First-principles data

tetragonal CaCu2O4 (space group I4_1/a, No. 88) (600 K) was studied in r²SCAN, where its 3rd-order/2nd-order force ratio in percent for thermal displacements with classical statistics equals 22, its four-phonon scattering as a percentage of all scattering of heat-carrying phonons equals 7 and its percentage contribution of tunneling to thermal conductivity equals 6.

Within r2SCAN+rVV10, ZnGaSnSb3 (space group Imm2) (at 300 K) is found to have a 3rd-order/2nd-order force ratio in percent for thermal displacements with classical statistics of 19, a four-phonon scattering as a percentage of all scattering of heat-carrying phonons of 16 and a percentage contribution of tunneling to thermal conductivity of 1.

rhombohedral CaSnS3 (space group R-3, No. 148) (600 K) was studied in r²SCAN, where its 3rd-order/2nd-order force ratio in percent for thermal displacements with classical statistics equals 26, its four-phonon scattering as a percentage of all scattering of heat-carrying phonons equals 8 and its percentage contribution of tunneling to thermal conductivity equals 16.

Within r2SCAN+rVV10, monoclinic CdZnTe2 (space group Cm, No. 8) (300 K) is found to have a 3rd-order/2nd-order force ratio in percent for thermal displacements with classical statistics of 23, a four-phonon scattering as a percentage of all scattering of heat-carrying phonons of 24 and a percentage contribution of tunneling to thermal conductivity of 2.

Within r2SCAN+rVV10, monoclinic LaY3Se6 (space group P2_1/m, No. 11) (300 K) is found to have a 3rd-order/2nd-order force ratio in percent for thermal displacements with classical statistics of 18, a four-phonon scattering as a percentage of all scattering of heat-carrying phonons of 5 and a percentage contribution of tunneling to thermal conductivity of 9.

hexagonal tungsten(IV) telluride (space group P-6m2, No. 187) (600 K) was studied in r2SCAN+rVV10, where its 3rd-order/2nd-order force ratio in percent for thermal displacements with classical statistics equals 20, its four-phonon scattering as a percentage of all scattering of heat-carrying phonons equals 7 and its percentage contribution of tunneling to thermal conductivity equals 1.

monoclinic Ba2CaB2S6 (space group C2/m, No. 12) (300 K) was studied in r²SCAN, where its 3rd-order/2nd-order force ratio in percent for thermal displacements with classical statistics equals 18, its four-phonon scattering as a percentage of all scattering of heat-carrying phonons equals 13 and its percentage contribution of tunneling to thermal conductivity equals 12.

Within r2SCAN+rVV10, HfTiS4 (space group P2/m) (at 300 K) is found to have a 3rd-order/2nd-order force ratio in percent for thermal displacements with classical statistics of 17, a four-phonon scattering as a percentage of all scattering of heat-carrying phonons of 16 and a percentage contribution of tunneling to thermal conductivity of 8.

Within r²SCAN, orthorhombic YWN3 (space group Ama2, No. 40) (300 K) is found to have a 3rd-order/2nd-order force ratio in percent for thermal displacements with classical statistics of 13, a four-phonon scattering as a percentage of all scattering of heat-carrying phonons of 5 and a percentage contribution of tunneling to thermal conductivity of 4.

orthorhombic Ba3NbAs3O (space group Pnma, No. 62) (600 K) was studied in r2SCAN+rVV10, where its 3rd-order/2nd-order force ratio in percent for thermal displacements with classical statistics equals 25, its four-phonon scattering as a percentage of all scattering of heat-carrying phonons equals 10 and its percentage contribution of tunneling to thermal conductivity equals 16.

Within r2SCAN+rVV10, trigonal BaCa2P2 (space group P-3m1, No. 164) (600 K) is found to have a 3rd-order/2nd-order force ratio in percent for thermal displacements with classical statistics of 26, a four-phonon scattering as a percentage of all scattering of heat-carrying phonons of 13 and a percentage contribution of tunneling to thermal conductivity of 7.

Within r2SCAN+U, rhombohedral Y3VO6 (space group R-3, No. 148) (600 K) is found to have a 3rd-order/2nd-order force ratio in percent for thermal displacements with classical statistics of 20, a four-phonon scattering as a percentage of all scattering of heat-carrying phonons of 5 and a percentage contribution of tunneling to thermal conductivity of 32.

orthorhombic Ba2VS3F2 (space group Pnma, No. 62) (600 K) was studied in r²SCAN, where its 3rd-order/2nd-order force ratio in percent for thermal displacements with classical statistics equals 29, its four-phonon scattering as a percentage of all scattering of heat-carrying phonons equals 12 and its percentage contribution of tunneling to thermal conductivity equals 17.

Within r²SCAN, orthorhombic AuP (space group Imma, No. 74) (600 K) is found to have a 3rd-order/2nd-order force ratio in percent for thermal displacements with classical statistics of 23, a four-phonon scattering as a percentage of all scattering of heat-carrying phonons of 32 and a percentage contribution of tunneling to thermal conductivity of 1.

tetragonal Na2Mg2AsP (space group P4mm, No. 99) (300 K) was studied in r²SCAN, where its 3rd-order/2nd-order force ratio in percent for thermal displacements with classical statistics equals 19, its four-phonon scattering as a percentage of all scattering of heat-carrying phonons equals 25 and its percentage contribution of tunneling to thermal conductivity equals 10.

Within r2SCAN+rVV10, tetragonal MgCdSn2As4 (space group I-4, No. 82) (600 K) is found to have a 3rd-order/2nd-order force ratio in percent for thermal displacements with classical statistics of 26, a four-phonon scattering as a percentage of all scattering of heat-carrying phonons of 24 and a percentage contribution of tunneling to thermal conductivity of 3.

orthorhombic BiCuZrS4 (space group Imma, No. 74) (300 K) was studied in r²SCAN, where its 3rd-order/2nd-order force ratio in percent for thermal displacements with classical statistics equals 19, its four-phonon scattering as a percentage of all scattering of heat-carrying phonons equals 11 and its percentage contribution of tunneling to thermal conductivity equals 10.

Within r²SCAN, tetragonal EuBi2O4I (space group P4/mmm, No. 123) (600 K) is found to have a 3rd-order/2nd-order force ratio in percent for thermal displacements with classical statistics of 22, a four-phonon scattering as a percentage of all scattering of heat-carrying phonons of 20 and a percentage contribution of tunneling to thermal conductivity of 10.

orthorhombic MgNiPdO4 (space group Imma, No. 74) (600 K) was studied in r2SCAN+U, where its 3rd-order/2nd-order force ratio in percent for thermal displacements with classical statistics equals 22, its four-phonon scattering as a percentage of all scattering of heat-carrying phonons equals 7 and its percentage contribution of tunneling to thermal conductivity equals 3.

Within r²SCAN, TlPd3O4 (space group Fm-3m) (at 600 K) is found to have a 3rd-order/2nd-order force ratio in percent for thermal displacements with classical statistics of 20, a four-phonon scattering as a percentage of all scattering of heat-carrying phonons of 17 and a percentage contribution of tunneling to thermal conductivity of 5.

Within r2SCAN+rVV10, monoclinic Pt2GeO6 (space group C2/m, No. 12) (300 K) is found to have a 3rd-order/2nd-order force ratio in percent for thermal displacements with classical statistics of 12, a four-phonon scattering as a percentage of all scattering of heat-carrying phonons of 3 and a percentage contribution of tunneling to thermal conductivity of 0.00.

monoclinic ZnNi4O5 (space group C2/m, No. 12) (600 K) was studied in r2SCAN+U, where its 3rd-order/2nd-order force ratio in percent for thermal displacements with classical statistics equals 24, its four-phonon scattering as a percentage of all scattering of heat-carrying phonons equals 15 and its percentage contribution of tunneling to thermal conductivity equals 9.

Within r²SCAN, monoclinic TiSn9O20 (space group C2/m, No. 12) (300 K) is found to have a 3rd-order/2nd-order force ratio in percent for thermal displacements with classical statistics of 14 and a four-phonon scattering as a percentage of all scattering of heat-carrying phonons of 4.

rhombohedral Y2CSe (space group R-3m, No. 166) (300 K) was studied in r²SCAN, where its 3rd-order/2nd-order force ratio in percent for thermal displacements with classical statistics equals 13, its four-phonon scattering as a percentage of all scattering of heat-carrying phonons equals 7 and its percentage contribution of tunneling to thermal conductivity equals 1.